| Compound | Symmetry | Functional | Remark | Energy of mixing from FrAgSnF6 and FrAgSnCl6 in the P312 structure [meV/atom] |
|---|---|---|---|---|
| AgCl4F2FrSn | #5 | DFT-HSE06 | doubtful: the cell and its end members may not have kept one structure | -18.36 |